r²SCAN run on LaMgO4Y (P2_1/c) finished: density = 5.56 g/cm³, energy above competing phases = 60 meV/atom, cohesive energy = 6.51 eV/atom
r2SCAN+D3(BJ) run on O2Si (C222_1), under uniaxial strain of +4.5% in the [001] direction (remark: doubtful: the cell's symmetry or starting geometry may have kept it from a lower structure) finished: lowest optical phonon at the zone centre (negative if imaginary) = -49.42 cm⁻¹, mean electronic relative permittivity = 2.127 [experiment: unstrained O2Si (amorphous): electronic permittivity 2.25]
MACE-MPA-0 (machine-learned potential) run on CaPbTe2 (P4/mmm) (remark: without LO-TO splitting) finished: highest zone-center phonon = 122 cm-1
r²SCAN run on Ir3Zn (I4/mmm) finished: elastic constant (C11) = 430 GPa, elastic constant (C12) = 240 GPa, elastic constant (C13) = 230 GPa, elastic constant (C33) = 444 GPa, elastic constant (C44) = 173 GPa, elastic constant (C66) = 154 GPa
PBEsol with spin–orbit coupling run on ordered ZrSb0.5P0.5 (P6_3/mmc) finished: resistivity at 300 K (a) = 29 μΩ cm, resistivity at 300 K (c) = 34 μΩ cm
r2SCAN+rVV10 run on KSc3Te5 (C2/m) finished: nearest neighbours (Sc–Te) = 2.83 Å, nearest neighbours (K–Te) = 3.62 Å
G0W0@HSE06 run on AgGaHg2Te4 (I-42m), start: HSE06 finished: least direct gap by G0W0 from HSE06 = 0.76 eV, excess of the least direct gap over the band gap by G0W0 from HSE06 = 0.00 eV
r²SCAN run on CoMn3 (P4/mmm) finished: volume = 12.9 Å³/atom